Computed values

* SnCu2Cl6 (R-3): rVV10 lowest zone-center optical phonon frequency (negative if imaginary) 56.53 1/cm
* PtSiSb (Pbca), p-type transport: HSE06+SOC Seebeck coefficient at 600 K and a carrier concentration of 1e+18 cm⁻³ 307 μV/K, Seebeck coefficient at 600 K and a carrier concentration of 1e+19 cm⁻³ 402 μV/K, Seebeck coefficient at 600 K and a carrier concentration of 1e+20 cm⁻³ 232 μV/K, Seebeck coefficient at 600 K and a carrier concentration of 1e+21 cm⁻³ 79 μV/K
* Cr3Zn2MgO8 (R-3m): r²SCAN+U Cr local moment 2.25 μB
* Ni2LaB2 (C2/c): r2SCAN La 5d electron count per atom (filled states) 2.2, barycentre of the filled part of the La 5d band referenced to the Fermi energy -3.08 eV, La 4f electron count per atom (filled states) 0.2, barycentre of the filled part of the La 4f band referenced to the Fermi energy -2.25 eV, Ni 3d electron count per atom (filled states) 8.7, barycentre of the filled part of the Ni 3d band referenced to the Fermi energy -2.51 eV
* Mg5Pd6Au (Immm): r2SCAN ρλ along the worst axis 19.9 ×10⁻¹⁶ Ω m²
* L12 PtFe3(221) surface (Pm-3m): r2SCAN surface energy 2.14 J m-2
* Ga3CuZr4 (Pmm2): r2SCAN electric field gradient (EFG) Vzz at copper nuclei 1.96 ×10²¹ V/m², Cu quadrupolar asymmetry parameter ηQ 0.88, magnitude of e²qQ/h at the Cu site 10.4 MHz, highest Cu NQR frequency 5.83 MHz
* YNaCs2Br6 (P2_1/c): r²SCAN+U, at the ground state's structure Ce(III) 5d level depth below EC (est.) 1.15 eV
* In5CuTe8 (P-4): r²SCAN+rVV10 heat of formation -0.40 eV per atom
* V2MoBaO8 (P-3m1): AM05 magnetic moment 0.14 μ_B/atom
* CaMg5Pt2 (Immm): r2SCAN DOS(EF) (with SOC) 0.47 per eV per atom, atomization energy per atom with SOC 3.20 eV per atom
* AgMg11La (C2/m): r2SCAN CIE L* 89, color coordinate a* 3, colour coordinate b* 1, CIELAB chroma C* 3
* Zn2Cd3MgO6 (Cm), Al_Zn (site 1 of 2), 1 out of 4: HSE06 theoretical widest DOS gap near the Fermi level EF 1.521 eV, theoretical electronic gap between occupied and empty levels 0.000 eV
* PuO5N (Imm2): HSE06 theoretical lowest direct bandgap 3.39 eV
* Cs2SiCl5F (I4mm): r²SCAN+rVV10 conduction-band density-of-states effective mass 0.65 m_0, 300 K effective density of conduction-band states NC 1.3e+19 cm^-3, energy of the next conduction band above the lowest one 2.06 eV, hole eff. mass 2.3 m_0, hole DOS mass mdh 4.2 m_0, valence-band effective DOS at 300 K 2.1e+20 cm^-3
* NiAs-type chromium(II) telluride: r2SCAN CIE L* 52, color coordinate a* 5, colour coordinate b* -3, CIELAB chroma C* 5